{"formula": "KIrSe₂", "sg": "R3̄m, #166", "case": "temperature: 300", "xc": "PET-OMAD, anharmonic (SCPH), on a structure that the potential relaxed and DFT didn't", "anharmonicity σ, without zero-point motion, at 300 K by SCPH in a learned potential": 0.20}